* CoPSe [P213, cubic], on the lattice of CoPS: PBEsol Poisson's ratio (Hill average) 0.252, longitudinal speed of sound in a polycrystal 7.804 km/s, transverse speed of sound in a polycrystal 4.491 km/s, elastic Debye temperature 636.4 K
* rock-salt NaCl: PBEsol Poisson's ratio (Hill average) 0.254, longitudinal speed of sound in a polycrystal 4.589 km/s, transverse speed of sound in a polycrystal 2.634 km/s, elastic Debye temperature 310.6 K; vs expt.: Poisson's ratio 0.25 (rock salt), longitudinal speed of sound 4.539 km/s (rock salt, 295 K, Hill average of measured single-crystal constants, ultrasonic pulse), transverse speed of sound 2.7 km/s (298 K), Debye temperature 321 K (cubic, single crystal)
* NbMoRuPt [Pmmm]: PBEsol Poisson's ratio (Hill average) 0.289, longitudinal speed of sound in a polycrystal 5.897 km/s, transverse speed of sound in a polycrystal 3.211 km/s, elastic Debye temperature 431.8 K
* Zr-Cr-Au compound Zr2CrAu [Fm-3m, cubic]: HSE06 Poisson's ratio (Hill average) 0.366, longitudinal speed of sound in a polycrystal 4.571 km/s, transverse speed of sound in a polycrystal 2.099 km/s, elastic Debye temperature 267.4 K
* molybdenum nickel gallium sulfide Mo4NiGaS8 [F-43m, cubic], on the lattice of Cr4NiGaS8: PBEsol Poisson's ratio (Hill average) 0.391, longitudinal speed of sound in a polycrystal 6.168 km/s, transverse speed of sound in a polycrystal 2.608 km/s, elastic Debye temperature 345.4 K
* rubidium potassium zinc selenide RbKZnSe [F-43m, cubic], on the lattice of RbKZnTe: PBEsol Poisson's ratio (Hill average) 0.252, longitudinal speed of sound in a polycrystal 2.346 km/s, transverse speed of sound in a polycrystal 1.351 km/s, elastic Debye temperature 136.2 K
* scandium tin arsenide Sc2SnAs [R-3m, rhombohedral]: PBEsol Poisson's ratio (Hill average) 0.289, longitudinal speed of sound in a polycrystal 4.875 km/s, transverse speed of sound in a polycrystal 2.654 km/s, elastic Debye temperature 314.8 K
* Li-Y-Au-Ga compound LiYAuGa [F-43m, cubic]: PBEsol Poisson's ratio (Hill average) 0.425, longitudinal speed of sound in a polycrystal 3.286 km/s, transverse speed of sound in a polycrystal 1.189 km/s, elastic Debye temperature 150.7 K
* yttrium aluminum nitride Y3AlN [Pm-3m, cubic]: LDA Poisson's ratio (Hill average) 0.206, longitudinal speed of sound in a polycrystal 6.339 km/s, transverse speed of sound in a polycrystal 3.858 km/s, elastic Debye temperature 463.0 K
* Sc-Ti-W compound ScTiW4 [F-43m, cubic]: PBEsol Poisson's ratio (Hill average) 0.328, longitudinal speed of sound in a polycrystal 4.939 km/s, transverse speed of sound in a polycrystal 2.498 km/s, elastic Debye temperature 321.6 K